Calculated properties

crystal, space group, functional, D_calc [g/cm³], cohesive energy (E_coh) [eV per atom]
ScTa3S6, P6322, r2SCAN meta-GGA, 6.91, 6.11